First-principles data

CsErS2 in P6_3/mmc, #194
functional: r²SCAN+rVV10
heat of formation: -2.2 eV/atom

SrLaMgNbO6 in I-4, #82
functional: r²SCAN shifted to the HSE06 gap
n⊥c (λ = 589 nm): 2.09
refractive index n in the crystallographic c direction at λ = 589 nm: 2.14

MnAlPb in I4mm, #107
functional: BEEF-vdW
remark: doubtful: it relaxed to a cell whose proportions differ from the given one's by over 8%
net magnetization: 1.2 μB/atom

CuMgO2 in I4_1/amd, #141
functional: r²SCAN+U
average volume of copper atoms by Bader partitioning: 9.4 Å^3
average volume of magnesium atoms by Bader partitioning: 4.5 Å^3
average volume of oxygen atoms by Bader partitioning: 12.4 Å^3

GdMg in P4/mmm
functional: r²SCAN
L* (CIELAB colour): 73
b*: -4
CIELAB chroma C*: 5

V3Mn2 in P4/mmm, #123
functional: r²SCAN
TCW: -6920 K

monoclinic ZrO2 in P2_1/c, #14
functional: r²SCANh
elastic tensor component C33: 256 GPa
elastic tensor component C44: 90.1 GPa
elastic tensor component C66: 133 GPa

Na6InBr8 in Fm-3m, #225
functional: r²SCAN+rVV10 shifted to the HSE06 gap
RI (long-wavelength limit): 2.05
optical permittivity ε_opt: 4.20
refractive index at a wavelength of 589 nm: 1.78
lowest photon energy with direct absorption coefficient α_dir ≥ 1 μm⁻¹: 1.00 eV
theoretical blueshift of the absorption onset from the bandgap: 0.37 eV
lowest photon energy with direct absorption coefficient α_dir ≥ 10 μm⁻¹: 1.00 eV

CoAlSi in P2_1/m, #11, neutral vacant Co site, Co-rich
functional: r²SCAN
E_f (unrelaxed): 1.74 eV
change in net magnetic moment: 0.0 μB

Ni2TaSi in P2_1, #4
functional: r²SCAN
theoretical bandgap: 0.0 eV

BaO3 in Aea2, #41, at 10 GPa
functional: optB88-vdW
atomic volume: 15 Å^3/atom

Ga2ScAl3N4P2 in Cm, #8, +1% biaxial strain in the (001) plane
functional: PBEsol
energy difference ΔE with respect to the unstrained lattice: 1.758 meV atom⁻¹
half-trace of the in-plane stress tensor (compression negative): 2.025 GPa

B19 TiPt
functional: r²SCAN
density of electronic states at εF: 0.75 per eV per atom

FeTi4S8 in C2/m, (20-1) surface, ending in 4 S over 4 Ti and, on the other side, ending in Fe over 4 S
functional: r²SCAN
averaged surface energy E_surf: 0.41 J/m2
average isotropic surface stress (positive = tensile): -0.4 N/m

SrO in P6_3/mmc, #194
functional: r²SCAN
bulk modulus divided by modulus of rigidity: 1.85
longitudinal wave velocity: 5.53 km s⁻¹
transverse sound velocity: 3.10 km s⁻¹
average acoustic velocity: 3.45 km s⁻¹
Debye temperature: 400 K
κ_min: 0.99 W/(m·K)
measured: SrO (rock salt, Fm-3m): longitudinal speed of sound = 5.817 km/s (single crystal, 298 K, Hill average from single-crystal constants, ultrasonic pulse), transverse speed of sound = 3.435 km/s (single crystal, 298 K, Hill average from single-crystal constants, ultrasonic pulse), Debye temperature = 446 K (calorimetric, from very high temperature heat capacity)

ordered GaSe0.5S0.5 in R3m, #160, sheet, 2 layers
functional: MACE-MPA-0+D3(BJ) (machine-learned potential)
cleaving energy: 0.3 J/m2

AcMn2I8 in C2/m, #12
functional: r²SCAN+U+rVV10
Mn spin moment magnitude (with SOC): 4.47 μB

3R-TaS2 in R3m, #160
functional: vdW-DF3-opt2
interlayer sliding barrier: 1.69 meV Å⁻²
interlayer slip barrier (harder-to-shear interface if there are two): 1.69 meV Å⁻²

In3Al3P2Sb4 in P3m1, #156, at 1.5 GPa
functional: HISS
theoretical direct gap Eg,dir: 0.537 eV

BaNd2PdO5 in P4/mbm
functional: r²SCAN
remark: without LO-TO splitting
ω_max(Γ): 689 1/cm

Y8Se in P-62m
functional: r²SCAN
slope of ln(magnetic moment) vs. ln(volume): 2.12
inverse volume compressibility: 44.9 GPa

Se occupying the Si site at the junction of C49 TiSi2(021) with Si(110), 1.19×10¹⁴ per cm²
functional: HSE06
remark: another sort of site lies lower; the contact is strongly strained; an idealized interface; the same calculation in r2SCAN failed its lab check
segregation energy from bulk Si: -2.33 eV
segregation energy referenced to the C49-TiSi2 interior (negative favours the interface): -1.52 eV
energy change on moving the impurity from the interior of Si to the interior of C49-TiSi2: -0.81 eV

Ti4VIn3 in P4/mmm
functional: r²SCAN
shear modulus μ: 53.4 GPa
E: 138 GPa
Poisson ratio (ν): 0.29
mass per unit volume: 6.74 g/cc
inverse volume compressibility: 109 GPa
universal elastic anisotropy index: 1.4

Hg5S4O14 in C2, #5
functional: rev-vdW-DF2
heat of formation: -1.0 eV/atom